Computed values

According to hybrid DFT (HSE06), the Si-vacancy pair (Si_Hf–V_O) in monoclinic HfO2 (remark: some electrons of Si_Hf–v_O(-4) may be the host's own; some electrons of Si_Hf(-2) may be the host's own) has a pairing energy (energy cost of separating the pair) for n-type limit, E_F = E_c of 1.30 eV.
At the hybrid DFT (HSE06) level, the F-S pair (F_O–S_O) in beta-Ga2O3 shows a pairing energy (energy cost of separating the pair) for (F_O-S_O)••• from F_O• + S_O•• of -0.50 eV and a pairing energy (energy cost of separating the pair) for (F_O-S_O)• from F_O• + S_O× of 0.11 eV.
At the DFT (r2SCAN) level, Ga on Hf's site next to Y on Hf's site in HfZrO4 in Pc (an ordered alloy) (remark: the host may rearrange around Ga_Hf–Y_Hf(0)) shows a pairing energy (energy cost of separating the pair) for (Ga_Hf-Y_Hf)× from Ga_Hf× + Y_Hf× of 0.07 eV.
At the PBE0 level, the Zr-Zr pair (Zr_In–Zr_In) in cubic In2O3 shows a pairing energy (energy cost of separating the pair) for (Zr_In-Zr_In)•• from Zr_In• + Zr_In• of -0.27 eV.
According to hybrid DFT (HSE06), Ca on Zr's site next to interstitial H in monoclinic ZrO2 in P21/c (remark: the host may rearrange around Ca_Zr–H_i(+1); the host may rearrange around Ca_Zr(0)) has a pairing energy (energy cost of separating the pair) for (Ca_Zr-H_i)• from Ca_Zr× + H_i• of 0.44 eV.
At the hybrid DFT (HSE06) level, the Hf-Hf pair (Hf_Al–Hf_Al) in α-Al2O3 in R-3c shows a pairing energy (energy cost of separating the pair) for (Hf_Al-Hf_Al)•• from Hf_Al• + Hf_Al• of -0.36 eV, a pairing energy (energy cost of separating the pair) for (Hf_Al-Hf_Al)• from Hf_Al× + Hf_Al• of 1.02 eV, a pairing energy (energy cost of separating the pair) for (Hf_Al-Hf_Al)× from Hf_Al× + Hf_Al× of 1.72 eV, a pairing energy (energy cost of separating the pair) for (Hf_Al-Hf_Al)′ from Hf_Al′ + Hf_Al× of 2.14 eV and a pairing energy (energy cost of separating the pair) for (Hf_Al-Hf_Al)′′ from Hf_Al′ + Hf_Al′ of 1.81 eV.
According to PBE0, the Zr-Zr pair (Zr_Si–Zr_Si) in alpha-quartz SiO2 in P3221 has a pairing energy (energy cost of separating the pair) for (Zr_Si-Zr_Si)× from Zr_Si× + Zr_Si× of -0.24 eV and a pairing energy (energy cost of separating the pair) for (Zr_Si-Zr_Si)′ from Zr_Si′ + Zr_Si× of 0.30 eV.
According to DFT (r2SCAN), the N-Y pair (N_O–Y_La) in hexagonal La2O3 (remark: the host may rearrange around N_O–Y_La(+2); the host may rearrange around N_O(+2)) has a pairing energy (energy cost of separating the pair) for (N_O-Y_La)•• from N_O•• + Y_La× of 0.34 eV.
According to hybrid DFT (HSE06), the Ga-vacancy pair (Ga_Zn–V_Zn) in InGaZnO4 (indium gallium zinc oxide) in P2/m (alloy with ordered site occupancy) (remark: the host may rearrange around Ga_Zn–v_Zn(+2); a lower state of Ga_Zn–v_Zn(+2) may be missing; the host may rearrange around v_Zn(+1); a lower state of v_Zn(+1) may be missing) has a pairing energy (energy cost of separating the pair) for (Ga_Zn-V_Zn)•• from Ga_Zn• + V_Zn• of 0.12 eV.